compound	symmetry	system	functional	phonon frequency at 50% of cumulative κ_lat (grain size 100 nm) [cm^-1]	phonon frequency at 90% of cumulative κ_lat (grain size 100 nm) [cm^-1]
α-zirconium oxyphosphate	-	at 300 kelvin	r2SCAN	79	201
ZnIn₂Te₃S	P1, #1	at 600 kelvin	r²SCAN+rVV10	34	60
Fe2BP3O12	P63/m	at 300 K	r²SCAN+U	71	188
RuSbO₄	I4₁md, #109	at 600 kelvin	r2SCAN	120	259
LuCuO2	P63/mmc	at 300 K	r2SCAN	69	169
V₂SiO₄	Pnma, #62	at 300 kelvin	r²SCAN+U	113	257
Lu₅Y₃O₁₂	I2₁2₁2₁, #24	at 300 kelvin	r2SCAN	68	127
Si₃As₄	P4̄3m, #215	at 600 kelvin	r2SCAN	81	166
Sr2PtRuO6	C2/m	at 300 K	r2SCAN	68	189
α-PbO2-type germanium oxide	Pbcn, #60	at 300 kelvin	r2SCAN	153	386
Sc11Ge10	I4/mmm	at 300 K	r2SCAN	53	149
Ag₂MgSiSe₃S	Cm, #8	at 300 kelvin	r2SCAN	48	154
Sc₆SeO₁₂	R3̄, #148	at 600 kelvin	r2SCAN	99	349
BaCaGe	Pnma	at 300 K	r2SCAN	38	104
Zn₃CoAl₈O₁₆	P4̄m2, #115	at 300 kelvin	r²SCAN+U	133	376
Nb₂Ir₂GaSb	I4̄2d, #122	at 600 kelvin	r2SCAN	83	162